formula, symmetry, theory, result
tetragonal CsPb4As3, P4/mmm, r2SCAN, unit cell volume (8 atoms) 285.8 Å³; volume per atom 35.72 Å³
rhombohedral Hg4ZnS4Se, R3m, Stillinger-Weber (force field), unit cell volume (hexagonal axes) 740.3 Å³; number of formula units Z 3; volume per atom 24.68 Å³
cubic AgCu, Pm-3m, SCAN, unit cell volume (2 atoms) 28.41 Å³
monoclinic TlInPbBr2I2, Cm, r2SCANh, unit cell volume (Z = 2) 551.2 Å³
monoclinic NaCuIn2Se4, C2, SevenNet-0+D3(BJ) (machine-learned potential), unit cell volume 434.2 Å³; number of formula units Z 2
C28H2O10N28S4, P-1, HSE06+D3, unit cell volume 932.4 Å³; number of formula units Z 1
cubic cesium thallium trichloride, Pm-3m, r2SCAN, unit cell volume (Z = 1) 167.3 Å³
rhombohedral HgSnAsBi, R3m, LDA, "unit cell volume (hexagonal axes, Z = 3) 387.0 Å³"
orthorhombic Ti4PtAl7, Pmmm, PET-OMat-S (machine-learned potential), unit cell volume 189.3 Å³; number of formula units Z 1
tetragonal SrGaInS4, P4/nbm, PBEsol, unit cell volume (Z = 2) 333.2 Å³; volume per atom 23.80 Å³
orthorhombic W2NiC2, Fmm2, r2SCAN, unit cell volume (160 atoms) 1678 Å³
ScHfRuNi, F-43m, HISS+SOC, unit cell volume 257.4 Å³; number of atoms in the cell 16; volume per atom 16.09 Å³
trigonal InAs5O9, P-3, r2SCAN+rVV10, unit cell volume (Z = 2) 528.0 Å³
HAlO2, Pa-3, PBEsol, unit cell volume 108.2 Å³; number of formula units Z 4
La2(CN2)3, C2/m, r2SCAN+rVV10, unit cell volume 325.8 Å³; number of formula units Z 2
TaMoB4, Pmmm, LDA, unit cell volume 52.31 Å³; number of atoms in the cell 6
tetragonal Ba3In2O5Se, P4/mmm, r2SCAN, unit cell volume (Z = 1) 209.1 Å³
AgMgInS3, Cc, HSEsol, unit cell volume 561.1 Å³; number of atoms in the cell 24
tetragonal ordered Cs0.5Rb0.5SrBi, P4mm, r2SCAN, unit cell volume (6 atoms) 296.6 Å³
zinc blende beryllium sulphide, -, HSE06, unit cell volume (Z = 4) 114.4 Å³; volume per atom 14.30 Å³
tetragonal Sr2Rh3AuSn4, P-4m2, r2SCAN, unit cell volume (10 atoms) 229.2 Å³
Cu4O(PO4)2, Pnma, r2SCAN+U, unit cell volume (60 atoms) 682.8 Å³
monoclinic C2N2O6Se2, C2/c, HSE06+D3, unit cell volume 698.2 Å³; number of atoms in the cell 48
orthorhombic In5AlAs3Sb3, Amm2, PBEsol, unit cell volume 585.2 Å³; number of atoms in the cell 24; volume per atom 24.38 Å³
trigonal CdZnSnBiSbTe, P3m1, r2SCAN+rVV10, unit cell volume 199.1 Å³; number of formula units Z 1
monoclinic LiFeTiO4, Cm, r2SCAN+U, unit cell volume (Z = 8) 587.4 Å³
tetragonal YAg5Al2, I4/mmm, r2SCAN, unit cell volume 290.7 Å³; number of formula units Z 2
monoclinic ordered Hf0.5Ti0.5S2, Pc, PET-OMAD-S (machine-learned potential), unit cell volume 221.7 Å³; number of atoms in the cell 12; volume per atom 18.48 Å³
trigonal BaLa2Se3, P-3m1, optB88-vdW, unit cell volume 186.1 Å³; number of atoms in the cell 6
trigonal BaSr2O3, P-3m1, r2SCAN, unit cell volume (6 atoms) 110.9 Å³
tetragonal Ba4CaTe5, I4/mmm, r2SCAN+SOC, unit cell volume 839.4 Å³; number of formula units Z 2; volume per atom 41.97 Å³
cubic Fe2Cr3O8, P4332, r2SCAN+U, unit cell volume (Z = 4) 560.6 Å³